First-principles data

Crystal; Space group; System; Functional; Remark; Result; experimental value
TmIrGe; Pnma, orthorhombic; -; DFT-r2SCAN; 4f levels left out; "energy above the convex hull 0.0 meV/atom; Fermi-level density of states 0.29 per eV per atom; γ_bare 2.07 mJ/(mol K²); crystal density 13.33 g/cm3; SOC-corrected formation energy -1.059 eV atom⁻¹"; -
Hf4MoIr3; I4/mmm, tetragonal; -; DFT-r2SCAN; -; "energy above the convex hull 3 meV/atom; cohesive energy 7.43 eV atom⁻¹; Fermi-level density of states 0.34 per eV per atom; γ_bare 6.48 mJ/(mol K²); crystal density 16.53 g/cm3; SOC-corrected formation energy -0.877 eV atom⁻¹"; -
PdS2; Pnnm; +2.4% biaxial strain in the (100) plane; PBEsol+DMFT; -; electronic specific heat coefficient Cel/T 4.551 mJ/(mol K²); -
La3YSb3; C2, monoclinic; -; r2SCAN+rVV10; -; "energy above the convex hull 28 meV/atom; cohesive energy 4.92 eV atom⁻¹; Fermi-level density of states 1.09 per eV per atom; γ_bare 18.06 mJ/(mol K²); crystal density 6.65 g/cm3; SOC-corrected formation energy -1.293 eV atom⁻¹"; -
HfMoO4; C2/m, monoclinic; -; r2SCAN+U; -; "vib. entropy (50 K) 6.6 J/(mol K); vib. entropy (100 K) 26.4 J/(mol K); vib. entropy (200 K) 72.6 J/(mol K); vib. entropy (298 K) 112.8 J/(mol K); vib. entropy (600 K) 202.8 J/(mol K); vib. entropy (1000 K) 275.4 J/(mol K)"; -
Ba2Mg6Sn3; P-62m, hexagonal; -; DFT-r2SCAN; -; "energy above the convex hull 28 meV/atom; cohesive energy 2.62 eV atom⁻¹; Fermi-level density of states 0.34 per eV per atom; γ_bare 8.7 mJ/(mol K²); crystal density 3.94 g/cm3; SOC-corrected formation energy -0.429 eV atom⁻¹"; -
FeCoPt2; Pmm2; -; DFT-r2SCAN; -; "energy above the convex hull 45 meV/atom; cohesive energy 5.44 eV atom⁻¹; Fermi-level density of states 0.45 per eV per atom; γ_bare 4.24 mJ/(mol K²); crystal density 15.39 g/cm3; SOC-corrected formation energy -0.235 eV atom⁻¹"; -
hexagonal nickel selenide (NiSe); -; -; DFT-r2SCAN; -; "vib. entropy (50 K) 5.6 J/(mol K); vib. entropy (100 K) 22.2 J/(mol K); vib. entropy (200 K) 50.0 J/(mol K); vib. entropy (298 K) 68.4 J/(mol K); vib. entropy (600 K) 102.4 J/(mol K); vib. entropy (1000 K) 127.6 J/(mol K)"; NiSe (phase not stated): standard entropy = 75.2 J/(mol K) (298 K)